First-principles data

| Compound | Space group | Method | Result |
|---|---|---|---|
| Mg3BiSb | P-1, No. 2 | r²SCAN+rVV10 | mean Bader charge (Mg) 1.55 e; mean Bader charge (Bi) -2.30 e; mean Bader charge (Sb) -2.34 e |
| Ti2Nb6Pt | C2/m, No. 12 | r2SCAN | mean Bader charge (Ti) 1.01 e; mean Bader charge (Nb) 0.01 e; mean Bader charge (Pt) -2.06 e |
| GeAs4Te7 | P-3m1, No. 164 | r²SCAN+rVV10 | mean Bader charge (Ge) 0.41 e; mean Bader charge (As) 0.19 e; mean Bader charge (Te) -0.17 e |
| Ti3Fe4As4 | Pm, No. 6 | r2SCAN | mean Bader charge (Ti) 1.37 e; mean Bader charge (Fe) 0.17 e; mean Bader charge (As) -1.20 e |
| La2Mg4NiRh | Amm2 | r2SCAN | mean Bader charge (La) 1.08 e; mean Bader charge (Mg) 0.98 e; mean Bader charge (Ni) -2.83 e; mean Bader charge (Rh) -3.25 e |
| RuBr3F | P2/c, No. 13 | r²SCAN+rVV10 | mean Bader charge (Ru) 1.23 e; mean Bader charge (Br) -0.20 e; mean Bader charge (F) -0.65 e |
| V6NiSb | Pm-3, No. 200 | r2SCAN | mean Bader charge (V) 0.46 e; mean Bader charge (Ni) -1.31 e; mean Bader charge (Sb) -1.45 e |
| TmAgGe | P-62m, No. 189 | r2SCAN | mean Bader charge (Tm) 1.61 e; mean Bader charge (Ag) -0.46 e; mean Bader charge (Ge) -1.15 e |
| BiAl2S4 | P4/nnc, No. 126 | r2SCAN | mean Bader charge (Bi) 1.02 e; mean Bader charge (Al) 2.34 e; mean Bader charge (S) -1.43 e |
| Ag4Mg2F9 | C2/c, No. 15 | r2SCAN | mean Bader charge (Ag) 0.91 e; mean Bader charge (Mg) 1.79 e; mean Bader charge (F) -0.80 e |
| La5IrSi2 | Pnma | r2SCAN | mean Bader charge (La) 1.21 e; mean Bader charge (Ir) -2.20 e; mean Bader charge (Si) -1.93 e |
| PuCdSb2 | P4/nmm, No. 129 | r²SCAN+rVV10 | mean Bader charge (Pu) 1.22 e; mean Bader charge (Cd) 0.07 e; mean Bader charge (Sb) -0.64 e |